{"formula": "molybdenum", "xc": "GGA-PBE", "unit cell volume (2 atoms) [Å³]": 31.65, "volume per atom [Å³]": 15.82}
{"formula": "ScPt2Zn", "sg": "Fmmm", "xc": "MACE-MPA-0 (machine-learned potential)", "unit cell volume (16 atoms) [Å³]": 257.2}
{"formula": "BiV3O9", "sg": "C222_1, No. 20", "xc": "r²SCAN", "unit cell volume (Z = 4) [Å³]": 797.2, "volume per atom [Å³]": 15.33}
{"formula": "ReBe16B6", "sg": "Fd-3m", "xc": "GGA-PBEsol", "unit cell volume [Å³]": 1374, "number of formula units Z": 8}
{"formula": "Heusler Co2TiSn", "sg": "Fm-3m", "xc": "r²SCAN", "unit cell volume (16 atoms) [Å³]": 222.1, "volume per atom [Å³]": 13.88}
{"formula": "Pd6GaSb2", "sg": "P-62m, No. 189", "xc": "r²SCAN", "unit cell volume (9 atoms) [Å³]": 148.5}
{"formula": "In4AlSb5", "sg": "I-4m2, No. 119", "xc": "r²SCAN", "unit cell volume [Å³]": 679.4, "number of formula units Z": 2}
{"formula": "NiHf7O16", "sg": "C2/c, No. 15", "xc": "r²SCAN", "unit cell volume [Å³]": 1121, "number of formula units Z": 4}
{"formula": "MoReC2S2", "sg": "P2/m", "xc": "SevenNet-l3i5 (machine-learned potential)", "unit cell volume [Å³]": 86.84, "number of atoms in the cell": 6}
{"formula": "perovskite barium tin oxide", "xc": "r²SCAN+SOC", "unit cell volume [Å³]": 70.50, "number of formula units Z": 1, "volume per atom [Å³]": 14.10}
{"formula": "GaAl3O6", "sg": "R3, No. 146", "xc": "MACE-MPA-0 (machine-learned potential)", "unit cell volume (hexagonal axes) [Å³]": 270.9, "number of atoms in the cell": 30}
{"formula": "La2PdSe4", "sg": "P2_1/c, No. 14", "xc": "r²SCAN+rVV10", "unit cell volume [Å³]": 351.8, "number of atoms in the cell": 14}